DFT results

formula & space group & method & result \\
\hline
LiBaP & P-6m2 & hybrid DFT (HSE06) & unit-cell volume (3 atoms) 75.42 Å³ \\
NiPt5Fe2 & I4/mmm & DFT (r2SCAN) & volume of the unit cell 226.9 Å³; number of formula units Z 2 \\
rhombohedral Sc$_{4}$AgZn$_{2}$In & R$\bar{3}$m & DFT (r2SCAN) & unit cell volume (hexagonal axes, 24 atoms) 479.1 Å³ \\
rhombohedral CaNS$_{3}$ & R$\bar{3}$ & r2SCAN+D3(BJ) & unit cell volume (hexagonal axes, 30 atoms) 579.9 Å³; volume per atom 19.33 Å³ \\
rhombohedral La$_{2}$O$_{3}$ & R$\bar{3}$c & DFT (r2SCAN) & unit cell volume (hexagonal axes, 30 atoms) 528.9 Å³ \\
tetragonal Ti$_{4}$Mo & I4/m & DFT (r2SCAN) & conventional cell volume (Z = 2) 168.1 Å³; volume per atom 16.81 Å³ \\
MgYIr4 & F-43m & rVV10 & unit cell volume (Z = 4) 431.7 Å³ \\
CsCl-type RhIn & Pm-3m & r2SCAN+rVV10 & unit-cell volume 32.79 Å³; number of formula units Z 1 \\
tetragonal Ti$_{2}$Zn$_{5}$Sn & P4/mmm & DFT (r2SCAN) & unit cell volume (8 atoms) 124.2 Å³; volume per atom 15.53 Å³ \\
Rb2SrS2 & Ibam & DFT (r2SCAN) & unit cell volume (20 atoms) 762.6 Å³ \\
tetragonal InAlS$_{2}$ & I4/mcm & SG4 & unit-cell volume (16 atoms) 349.3 Å³; volume per atom 21.83 Å³ \\
tetragonal MnFeGa$_{2}$ & I4/mmm & DFT (r2SCAN) & cell volume V (Z = 4) 214.4 Å³; volume per atom 13.40 Å³ \\
orthorhombic IrSiP & Pmn2$_{1}$ & WC & unit cell volume 90.46 Å³; number of atoms in the cell 6; volume per atom 15.08 Å³ \\
TiTa2C2 & Immm & HSEsol+SOC & unit cell volume (Z = 2) 123.9 Å³ \\
monoclinic Hf$_{3}$SnSe$_{2}$S$_{6}$ & C2/m & MACE-MPA-0+D3(BJ) (machine-learned potential) & unit-cell volume 541.7 Å³; number of atoms in the cell 24 \\
orthorhombic MgAuGa & Pnma & DFT (r2SCAN) & conventional cell volume (12 atoms) 216.4 Å³ \\
cubic YHg$_{3}$ & Pm$\bar{3}$m & DFT (r2SCAN) & cell volume 95.40 Å³; number of atoms in the cell 4; volume per atom 23.85 Å³ \\
BaMgPb & P4/nmm & DFT (LDA) & unit cell volume 192.6 Å³; number of formula units Z 2; volume per atom 32.10 Å³ \\
tetragonal ZrTiO$_{4}$ & I$\bar{4}$m2 & PET-OMAD-S (machine-learned potential) & volume of the unit cell 152.7 Å³; number of atoms in the cell 12 \\
monoclinic Ga$_{2}$O$_{3}$ & - & MACE-MPA-0 (machine-learned potential) & volume of the conventional unit cell 218.6 Å³; number of atoms in the cell 20 \\
trigonal RbAgTiCl$_{6}$ & P312 & r2SCAN+rVV10 & unit cell volume 264.9 Å³; number of atoms in the cell 9 \\
trigonal Ta$_{2}$Zr$_{4}$C$_{3}$ & P3m1 & DFT (r2SCAN) & unit cell volume 143.7 Å³; number of formula units Z 1 \\
tetragonal CsKTc$_{2}$N$_{4}$ & I$\bar{4}$ & DFT (r2SCAN) & unit cell volume 303.8 Å³; number of formula units Z 2 \\
FeOCl-type TiNBr & - & r2SCAN+D4 & unit cell volume (6 atoms) 110.7 Å³ \\
Pt2AlGaGe2 & P-4m2 & PET-OMat-S (machine-learned potential) & unit cell volume 108.7 Å³; number of atoms in the cell 6; volume per atom 18.12 Å³ \\
Rb3K2CuAs2 & R-3m & hybrid DFT (HSE06) & volume of the unit cell (hexagonal axes, 24 atoms) 802.4 Å³ \\
moschelite (HgI) & I4/mmm & r2SCAN+D3(BJ) & volume of the conventional unit cell 287.1 Å³; number of atoms in the cell 8 \\
cubic perovskite BaSnO$_{3}$ & - & WC & unit cell volume 71.65 Å³; number of formula units Z 1 \\
Rb4SrCl6 & R-3c & r2SCAN+rVV10 & unit cell volume (hexagonal axes, Z = 6) 2177 Å³ \\
triclinic CuBP$_{2}$Se$_{6}$ & P1 & r2SCAN+rVV10 & volume of the unit cell 226.0 Å³; number of formula units Z 1 \\
GdZnI5 & C2/c & DFT (r2SCAN) & conventional cell volume 1263 Å³; number of atoms in the cell 28 \\
cubic SnO$_{2}$ & Pa$\bar{3}$ & SOGGA11 & volume of the conventional unit cell 134.6 Å³; number of formula units Z 4; volume per atom 11.22 Å³ \\